Simulation summary

1. MgSc5Mn3Ni3 [No. 44]: HSE06 (remark: another spin order may be lower) net magnetic moment 14.00 μB per formula unit
2. Eu2FeH6 [No. 225]: PBEsol magnetic moment 14.00 μB/formula unit
3. RuNiPt2 [No. 123]: RPBE (remark: another spin order may be lower) total magnetic moment 0.70 μB/formula unit
4. Hf3Ti3Cr2N8 [Immm]: PBEsol (remark: doubtful: a reported test of magnetic order or of stability may not show what is said of it; another spin order may be lower) total spin moment 4.84 μB per formula unit
5. Tl4U3O11 [C2/m]: r2SCAN net magnetisation per formula unit 0.00 μ_B
6. MnCoNi6 [No. 25]: LDA (remark: another spin order may be lower) magnetic moment 8.20 μB/formula unit
7. Fe6NiPt [P4/mmm]: PBEsol (remark: another spin order may be lower) total magnetic moment per formula unit 16.90 μB
8. Ga2AlAsSe3 [No. 8]: r2SCAN magnetic moment 0.00 μB per formula unit
9. Ca4MnO5 [No. 87]: r2SCAN+U net moment per formula unit 0.00 μB
10. Fe2Pt5Ga [No. 55]: r2SCAN net magnetisation per formula unit 0.00 μ_B
11. GaPO4 [C2221]: r2SCAN total magnetic moment 0.00 μB/formula unit
12. famatinite-type InGa3N4: r2SCAN net moment per formula unit 0.00 μB
13. MnNi4Ga3 [R-3m]: r2SCAN total magnetic moment 4.61 μB/formula unit
14. Nb6VFe [No. 139]: r2SCAN net magnetic moment 0.00 μB/formula unit
15. AgMg2AlS4 [Pmn21]: r2SCAN total spin moment 0.00 μB per formula unit
16. TaWCo9Cu [No. 160]: MS0 (remark: another spin order may be lower) net moment 9.87 μB/formula unit
17. In2BiP [I-42d]: r2SCAN+rVV10 magnetic moment 0.00 μB per formula unit
18. LiTi2TcIn2 [No. 123]: r2SCAN magnetic moment 0.00 μB/formula unit
19. FeB-type LaSi: revTPSS magnetic moment 0.00 μB/formula unit
20. CsAg2Sb [I41/amd]: r2SCAN net magnetisation per formula unit 0.00 μ_B
21. Ba2YRuO6 [Fm-3m]: PBEsol (remark: other calculations of this phase find no net moment) magnetic moment 2.93 μB/formula unit
22. Ba4CoFeN4 [No. 8]: r2SCAN (remark: the magnetic order is undecided) magnetic moment 0.00 μB/formula unit
23. LiThPd2As2 [No. 194]: r2SCAN magnetic moment 0.00 μB/formula unit
24. K2Ce2S5 [Cmce]: r2SCAN+rVV10 magnetic moment per formula unit 0.00 μB
25. Fe4Pd5 [No. 139]: WC total magnetic moment 13.01 μB/formula unit
26. NaSi2BO6 [P43212]: r2SCAN net magnetisation per formula unit 0.00 μ_B
27. zinc-blende CuCl [No. 216]: HSE06 total magnetic moment per formula unit 0.00 μB
28. CuIn15Te8S16 [No. 8]: HSEsol total spin moment 2.0 μB/formula unit
29. Bi4O5S [No. 13]: r2SCAN+rVV10 net magnetic moment 0.00 μB per formula unit
30. Li2Mn3B2 [No. 55]: PBE (remark: another spin order may be lower) magnetic moment 6.03 μB/formula unit
31. CoMn2OsO6 [No. 14]: r2SCAN+U net magnetisation per formula unit 11.0 μ_B
32. Zn2SnSe4 [No. 121]: r2SCAN+rVV10 total spin moment 0.00 μB per formula unit